Simulation summary

Sr$_{15}$CaY$_{8}$Ta$_{8}$O$_{48}$ (space group I$\bar{4}$, no. 82) by DFT (r2SCAN) -> magnetic moment 0.00 μ_B/atom